Calculated properties

| formula | symmetry | theory | result |
|---|---|---|---|
| C₅OTi₆ | C2/m | r²SCAN | Fermi-level DOS projected onto Ti 3d orbitals (per eV per Ti atom) 0.40; Fermi-level DOS projected onto C 2p orbitals (per eV per C atom) 0.10; Fermi-level DOS projected onto O 2p orbitals (per eV per O atom) 0.098 |
| SrAu₂Ga intermetallic | R3̄m | r²SCAN | Fermi-level DOS projected onto Sr 4d orbitals (per eV per Sr atom) 0.32; Fermi-level DOS projected onto Au 5d orbitals (per eV per Au atom) 0.082; Fermi-level DOS projected onto Ga 4s orbitals (per eV per Ga atom) 0.066; Fermi-level DOS projected onto Ga 4p orbitals (per eV per Ga atom) 0.72 |
| Sr2Cu3SnGe4 | P-4m2 | r²SCAN | Fermi-level DOS projected onto Sr 4d orbitals (per eV per Sr atom) 0.27; Fermi-level DOS projected onto Cu 3d orbitals (per eV per Cu atom) 0.15; Fermi-level DOS projected onto Sn 5s orbitals (per eV per Sn atom) 0.066; Fermi-level DOS projected onto Sn 5p orbitals (per eV per Sn atom) 0.12; Fermi-level DOS projected onto Ge 4s orbitals (per eV per Ge atom) 0.051; Fermi-level DOS projected onto Ge 4p orbitals (per eV per Ge atom) 0.47 |
| V₂Fe₃Al intermetallic | Cmmm | r²SCAN | Fermi-level DOS projected onto V 3d orbitals (per eV per V atom) 0.66; Fermi-level DOS projected onto Fe 3d orbitals (per eV per Fe atom) 0.63; Fermi-level DOS projected onto Al 3p orbitals (per eV per Al atom) 0.19 |
| calcium nickel gallium silicide (CaNiGaSi) | R3m | r²SCAN | Fermi-level DOS projected onto Ca 3d orbitals (per eV per Ca atom) 0.33; Fermi-level DOS projected onto Ni 3d orbitals (per eV per Ni atom) 0.36; Fermi-level DOS projected onto Ga 4s orbitals (per eV per Ga atom) 0.048; Fermi-level DOS projected onto Ga 4p orbitals (per eV per Ga atom) 0.36; Fermi-level DOS projected onto Si 3p orbitals (per eV per Si atom) 0.30 |
| La2WCrC3 | Cm | r²SCAN | Fermi-level DOS projected onto La 5d orbitals (per eV per La atom) 0.45; Fermi-level DOS projected onto La 4f orbitals (per eV per La atom) 0.090; Fermi-level DOS projected onto W 5d orbitals (per eV per W atom) 0.70; Fermi-level DOS projected onto Cr 3d orbitals (per eV per Cr atom) 0.78; Fermi-level DOS projected onto C 2p orbitals (per eV per C atom) 0.13 |
| Y₄Ir₃Ag intermetallic | P4/mmm | r²SCAN | Fermi-level DOS projected onto Y 4d orbitals (per eV per Y atom) 0.39; Fermi-level DOS projected onto Ir 5d orbitals (per eV per Ir atom) 0.50; Fermi-level DOS projected onto Ag 4d orbitals (per eV per Ag atom) 0.061 |
| Ca2Cu4ZnSi3 | P-4m2 | r²SCAN | Fermi-level DOS projected onto Ca 3d orbitals (per eV per Ca atom) 0.46; Fermi-level DOS projected onto Cu 3d orbitals (per eV per Cu atom) 0.12; Fermi-level DOS projected onto Zn 3d orbitals (per eV per Zn atom) 0.009; Fermi-level DOS projected onto Si 3p orbitals (per eV per Si atom) 0.48 |
| MgHfIn₂ intermetallic | P4/mmm | r²SCAN | Fermi-level DOS projected onto Hf 5d orbitals (per eV per Hf atom) 0.81; Fermi-level DOS projected onto In 5s orbitals (per eV per In atom) 0.066; Fermi-level DOS projected onto In 5p orbitals (per eV per In atom) 0.32 |
| LaMg₉Zn₂ intermetallic | I4₁/amd | r²SCAN | Fermi-level DOS projected onto La 5d orbitals (per eV per La atom) 1.54; Fermi-level DOS projected onto La 4f orbitals (per eV per La atom) 0.11; Fermi-level DOS projected onto Zn 3d orbitals (per eV per Zn atom) 0.004 |
| BaRu₄Sn₆ intermetallic | I4̄2m | r²SCAN | Fermi-level DOS projected onto Ba 5d orbitals (per eV per Ba atom) 0.32; Fermi-level DOS projected onto Ru 4d orbitals (per eV per Ru atom) 0.86; Fermi-level DOS projected onto Sn 5s orbitals (per eV per Sn atom) 0.021; Fermi-level DOS projected onto Sn 5p orbitals (per eV per Sn atom) 0.28 |
| SrAg4Ga | Cmmm | r²SCAN | Fermi-level DOS projected onto Sr 4d orbitals (per eV per Sr atom) 0.48; Fermi-level DOS projected onto Ag 4d orbitals (per eV per Ag atom) 0.051; Fermi-level DOS projected onto Ga 4s orbitals (per eV per Ga atom) 0.071; Fermi-level DOS projected onto Ga 4p orbitals (per eV per Ga atom) 0.66 |
| lanthanum silicide (La₅Si₂) | C2/c | r²SCAN | Fermi-level DOS projected onto La 5d orbitals (per eV per La atom) 0.98; Fermi-level DOS projected onto La 4f orbitals (per eV per La atom) 0.092; Fermi-level DOS projected onto Si 3p orbitals (per eV per Si atom) 0.27 |
| Ba2Ca3Pt2 | C2/m | r²SCAN | Fermi-level DOS projected onto Ba 5d orbitals (per eV per Ba atom) 0.78; Fermi-level DOS projected onto Ca 3d orbitals (per eV per Ca atom) 0.29; Fermi-level DOS projected onto Pt 5d orbitals (per eV per Pt atom) 0.075 |
| Mg2AgAu4Al | R-3m | r²SCAN | Fermi-level DOS projected onto Ag 4d orbitals (per eV per Ag atom) 0.039; Fermi-level DOS projected onto Au 5d orbitals (per eV per Au atom) 0.058; Fermi-level DOS projected onto Al 3p orbitals (per eV per Al atom) 0.37 |
| terbium platinum aluminum silicide (Tb₂PtAl₆Si₄) | R3̄m | r²SCAN | Fermi-level DOS projected onto Tb 5d orbitals (per eV per Tb atom) 0.41; Fermi-level DOS projected onto Pt 5d orbitals (per eV per Pt atom) 0.077; Fermi-level DOS projected onto Al 3p orbitals (per eV per Al atom) 0.13; Fermi-level DOS projected onto Si 3p orbitals (per eV per Si atom) 0.12 |